{"formula": "WNi3", "sg": "No. 59", "xc": "PET-OMat-S (machine-learned potential)", "unit cell volume (Z = 2) [Å³]": 94.71}
{"formula": "YMn2O4", "sg": "I41/a", "xc": "SevenNet-l3i5 (machine-learned potential)", "remark": "not the ground state", "unit cell volume (28 atoms) [Å³]": 328.2, "volume per atom [Å³]": 11.72}